| Crystal | Symmetry | Case | experiment | Theory | Remark | Result |
|---|---|---|---|---|---|---|
| antifluorite Li₂O | - | - | - | HSE06 | - | calculated Eg (direct) 7.16 eV |
| Mn₂S₃O₁₂ | P2₁2₁2₁ | - | - | a learned potential, quasi-harmonic to first order, on a structure that the potential relaxed and DFT didn't | - | average linear thermal expansion coefficient at 300 K (machine-learning potential) 11.6 ppm/°C; average coefficient of linear thermal expansion between 300 and 1000 K from a machine-learned interatomic potential 13.4 ppm/°C; average Grüneisen parameter at 300 K from a machine-learning potential 0.76; thermal pressure coefficient αK_T at 300 K (MLIP) 1.51 MPa/K; linear thermal expansion coefficient along the a axis at 300 K from a machine-learning potential 15.7 ppm/°C; MLIP-predicted axial thermal expansion coefficient αb at 300 K 9.5 ppm/°C |
| Cs3(PF6)2Br | R-3c | - | - | r2SCAN+rVV10 | - | formation energy per atom -2.95 eV/atom |
| Zr₅Hf | P6̄2m | - | - | PBEsol, quasi-harmonic to first order | - | average linear thermal expansion coefficient at 300 K (PBEsol) 6.0 ppm/°C; average linear thermal expansion coefficient from 300 to 1000 K calculated with PBEsol 6.3 ppm/°C; Grüneisen γ (PBEsol, 300 K) 0.98; isochoric thermal pressure coefficient at 300 K calculated with the PBEsol functional 1.82 MPa/K |
| Al₂V₃N | P4₁32 | +3% biaxial strain parallel to (001), zero out-of-plane strain | - | r²SCAN | - | average distance from each atom to its closest neighbor 2.222 Å; shortest center-to-vertex distance in the Al coordination polyhedron 2.486 Å; distance from aluminum to the furthest atom in its first coordination sphere 2.904 Å |
| MoCl4 | P2/c | - | - | r2SCAN+U+rVV10 | - | average volume per atom 25.1 A^3/atom |
| VMoO5(OH) | P1 | - | - | r²SCAN | - | calculated bandgap 1.81 eV |
| Cu₃Ba₂O₄Cl₂ | I4/mmm | - | - | r2SCAN+rVV10 | - | energy relative to competing phases 16 meV atom⁻¹ |
| Ag | Fm3̄m | - | - | optB86b-vdW | doubtful | density of electronic states g(E) within roughly 0.2 eV on either side of the Fermi level 0.267 states/eV per atom |
| CaLi₂ | P6/mmm | - | - | GGA-PBE | - | magnetic moment per atom 0.00 μB/atom |
| CsRuAs | P4/nmm | - | - | r2SCAN+rVV10 | - | density ρ 4.93 g/cm3; cohesive energy (E_coh) 3.96 eV/atom |
| KAl(SO4)2 | P-3m1 | - | - | HSE06 | - | formation energy per atom -1.95 eV/atom |
| rock-salt YAs | Fm3̄m | - | - | r²SCAN | - | density of electronic states g(E) within roughly 0.2 eV on either side of the Fermi level 0.078 states/eV per atom; GH 57.45 GPa; Hill-averaged Young's modulus 139.6 GPa; C11 190.3 GPa; C12 27.39 GPa; C44 45.33 GPa |
| Ru₃Co₃Y₂B₄ | P2/m | - | - | r²SCAN | - | magnetic moment per atom 0.08 μB/atom |
| MgHg2TeO6 | R-3 | - | - | HSE06 | - | calculated Eg (direct) 2.07 eV |
| CsLaO2 | R3m | - | - | r²SCAN | - | magnetic moment per atom 0.00 μB/atom |
| AlMoSi | P3₂12 | - | - | r²SCAN | - | density ρ 5.91 g/cm3; energy relative to competing phases 16 meV atom⁻¹; cohesive energy (E_coh) 5.03 eV/atom; density of states at the Fermi energy 0.55 per eV per atom |
| IrRhNb | Pnma | - | - | r²SCAN | - | average volume per atom 15.2 A^3/atom |
| Cs2PbHgF6 | R-3 | - | - | r2SCAN+rVV10 | - | average volume per atom 20.4 A^3/atom |
| Nb2Re2N3 | P63/mmc | - | - | GGA-PBE | - | density ρ 12.69 g/cm3; energy relative to competing phases 77 meV atom⁻¹; cohesive energy (E_coh) 7.13 eV/atom; density of states at the Fermi energy 0.19 per eV per atom |
| VPbKO₄ | P2₁ | non-spin-polarized | - | r²SCAN | - | density ρ 4.83 g/cm3; cohesive energy (E_coh) 5.00 eV/atom |
| NaCl | I4/mcm | - | NaCl (cubic, Fm-3m): density 2.163 g/cm³ (single crystal, 298 K); NaCl (rock-salt, Fm-3m): cohesive energy 3.25 eV per atom | r²SCAN | - | density ρ 1.60 g/cm3; energy relative to competing phases 74 meV atom⁻¹; cohesive energy (E_coh) 3.21 eV/atom |
| LiGeBr₃ | Pnma | - | - | r2SCAN+rVV10 | - | effective mass of electrons 0.95 mₑ |
| CuFeO₅P | C2/c | - | - | r2SCAN+rVV10 | - | calculated bandgap 1.24 eV |